First-principles data

BeTe [No. 216] was studied in r2SCAN+rVV10, where its maximum acousto-optical figure of merit n⁶p²/(ρv³) for longitudinal sound waves equals 4.76 10⁻¹⁵ s³/kg, its largest Brillouin scattering figure of merit n⁷p²/ρv equals 253.5 10⁻⁹ m² s/kg, its pressure coefficient of the mean refractive index equals 5.83 10⁻³ per GPa and its maximum stress-optic constant C equals 18.5 per TPa. Within r2SCAN, CoIr2 [Immm] is found to have a free-carrier plasma energy without interband screening of 6.65 eV, a lowest of the three principal unscreened plasma energies of 5.97 eV, a −Re(ε)/Im(ε) at a wavelength of 633 nm of 0.27, a total solar absorptance of an opaque surface of 27 %, a daylight transmission at 10 nm thickness of 9 % and an energy width ΔE of the hyperbolic window of 0.00 eV. Within r2SCAN, CaAgBiS₃ [No. 11] is found to have a stiffness matrix element C11 of 56.9 GPa, a stiffness matrix element C12 of 27.0 GPa, a stiffness matrix element C13 of 37.7 GPa, a stiffness matrix element C22 of 105 GPa, a stiffness matrix element C23 of 35.2 GPa and a stiffness matrix element C33 of 90.5 GPa. an Au (111)/GdAlO₃ (110) junction, lattice match 2 was studied in r2SCAN+rVV10, where its shortest nearest-neighbor distance across the interface equals 2.28 angstrom and its interfacial dipole equals 0.949 eV.